First-principles data

[r2SCAN] Sc6Ru3Pd2 (space group Immm): cell volume V (22 atoms) = 396.4 Å³, volume per atom = 18.02 Å³
[r2SCAN] orthorhombic InAl4P4As (space group Imm2): cell volume V (20 atoms) = 437.9 Å³, volume per atom = 21.89 Å³
[EAM (force field)] monoclinic Pd2AuCu2 (space group C2/m): cell volume V = 141.5 Å³, number of formula units Z = 2, volume per atom = 14.15 Å³
[r2SCAN] Sr2ScPt4Sn3 (space group P-4m2): cell volume V (10 atoms) = 230.9 Å³, volume per atom = 23.09 Å³
[rev-vdW-DF2] 2H-niobium ditelluride (space group P6_3/mmc): cell volume V (Z = 2) = 165.0 Å³, volume per atom = 27.50 Å³
[r2SCAN] monoclinic Nb2Co7 (space group C2/m) (remark: doubtful): cell volume V = 220.8 Å³, number of atoms in the cell = 18
[LDA] tetragonal AuIn (space group I4_1/amd): cell volume V = 153.7 Å³, number of formula units Z = 4
[r2SCAN] VO2 (space group I-4m2): cell volume V = 274.6 Å³, number of atoms in the cell = 24
[r2SCAN] RaFe2S4 (space group I4/m): cell volume V = 331.5 Å³, number of atoms in the cell = 14, volume per atom = 23.68 Å³
[rSCAN] tetragonal TiAuAl (space group I4mm): cell volume V = 97.44 Å³, number of atoms in the cell = 6
[PBEsol] tetragonal Cd2SiTe4 (space group I-42m): cell volume V (Z = 2) = 465.8 Å³
[MACE-MPA-0 (machine-learned potential)] rhombohedral Ba3Ca3AsP5 (space group R3): cell volume V (hexagonal axes, 36 atoms) = 1049 Å³
[r2SCAN] hexagonal CaPt3Ag2 (space group P6/mmm): cell volume V (Z = 1) = 113.9 Å³
[PBEsol] rhombohedral lanthanum aluminate (space group R-3c): cell volume V (hexagonal axes, 30 atoms) = 323.7 Å³
[r2SCAN] PtPdSi (space group P4/nmm): cell volume V = 90.52 Å³, number of atoms in the cell = 6
[r2SCAN] orthorhombic Sc5Ir2Au2 (space group Cmce): cell volume V (Z = 4) = 713.2 Å³
[r2SCAN] orthorhombic Sc2VC3 (space group Pbam): cell volume V (Z = 4) = 273.6 Å³
[r2SCAN] EuAuGe (space group P-6m2): cell volume V (Z = 1) = 69.12 Å³, volume per atom = 23.04 Å³
[SevenNet-0 (machine-learned potential)] monoclinic Ti2Ta3 (space group C2/m): cell volume V = 178.6 Å³, number of formula units Z = 2
[PET-MAD-S 1.6 (machine-learned potential)] tetragonal LaPt2As (space group I-42d): cell volume V = 384.8 Å³, number of atoms in the cell = 16, volume per atom = 24.05 Å³
[r2SCAN+D3(BJ)] Sn4GeSe10 (space group C2/m): cell volume V = 770.2 Å³, number of atoms in the cell = 30
[r2SCAN] tetragonal FePtCu2 (space group I4/mmm): cell volume V (Z = 2) = 102.4 Å³, volume per atom = 12.80 Å³
[r2SCAN] tetragonal TiZn (space group P4/mmm): cell volume V = 30.72 Å³, number of atoms in the cell = 2, volume per atom = 15.36 Å³
[PBE] cubic NaBF4 (sodium tetrafluoroborate) (space group F-43m): cell volume V = 392.2 Å³, number of formula units Z = 4, volume per atom = 16.34 Å³
[HSE06] orthorhombic Mg2TiGeN4 (space group Pmn2_1): cell volume V = 191.9 Å³, number of atoms in the cell = 16
[r2SCAN+rVV10] tetragonal CdAs2 (cadmium diarsenide) (space group P4_12_12): cell volume V (24 atoms) = 648.2 Å³
[PBEsol] AgCuZn4 (space group C2/m): cell volume V (Z = 2) = 165.2 Å³
[rev-vdW-DF2] monoclinic RbVOI4 (space group C2/m) (remark: doubtful): cell volume V = 442.4 Å³, number of atoms in the cell = 14
[r2SCAN] trigonal SrBe2(PO4)2 (space group P-3): cell volume V = 154.8 Å³, number of atoms in the cell = 13
[PBE] rhombohedral Al2AsSb (space group R3m): cell volume V (hexagonal axes) = 321.9 Å³, number of formula units Z = 3, volume per atom = 26.82 Å³
[PBEsol] tetragonal MgAg5P (space group P4/mmm): cell volume V = 121.8 Å³, number of formula units Z = 1
[r2SCAN+U+rVV10] K2MnCl5 (space group I4mm): cell volume V = 446.6 Å³, number of atoms in the cell = 16, volume per atom = 27.91 Å³